Calculated properties

Tl2WBr6 (space group Fm-3m)
functional: vdW-DF3-opt1
electronic DOS in a window of about ±0.2 eV centered on the Fermi energy: 1.002 states/eV per atom

Ca3PdIn3Sn2 (space group P-62m), (10-10)-oriented surface, 6.5 Å thick film
functional: PBEsol
electronic DOS in a window of about ±0.2 eV centered on the Fermi energy: 0.875 states/eV per atom

Hf2Ni3CuGa2 (space group P3m1), [0001] axis strained uniaxially by +0.75%
functional: PBEsol
electronic DOS in a window of about ±0.2 eV centered on the Fermi energy: 0.458 states/eV per atom
energy difference ΔE with respect to the unstrained lattice: 0.561 meV/atom
σ (uniaxial, tension positive): 1.749 GPa

Ti5Mo4Al (space group P4/mmm)
functional: r2SCAN+SOC
electronic DOS in a window of about ±0.2 eV centered on the Fermi energy: 1.296 states/eV per atom

La2Ru2GeSi (space group P4mm), under an applied pressure of 4 GPa
functional: PBEsol+SOC
electronic DOS in a window of about ±0.2 eV centered on the Fermi energy: 0.758 states/eV per atom

Ti2GaB6 (space group R-3m)
functional: HSE06
electronic DOS in a window of about ±0.2 eV centered on the Fermi energy: 0.150 states/eV per atom
VRH shear modulus G: 183.5 GPa
Young's modulus E in the Hill approximation: 437.3 GPa
C11: 570.3 GPa
C12: 150.4 GPa
C13: 80.04 GPa

Co2Sn (space group P6_3/mmc)
functional: LAK
electronic DOS in a window of about ±0.2 eV centered on the Fermi energy: 0.875 states/eV per atom
DOS spin polarization near E_F: -75.68 %
maximum site-projected spin moment: 1.926 Bohr magnetons

Y2RuZnC (space group P4/mmm), under biaxial strain of -1% in the (100) plane
functional: r2SCAN+rVV10+SOC
electronic DOS in a window of about ±0.2 eV centered on the Fermi energy: 0.269 states/eV per atom